hexagonal Mg19Ca5Si12 (space group P-62m, hexagonal); r2SCAN; atomic volume 21.3 Å³ per atom
orthorhombic VCaRbF6 (space group Imma, orthorhombic); r2SCAN+U; atomic volume 15.7 Å³ per atom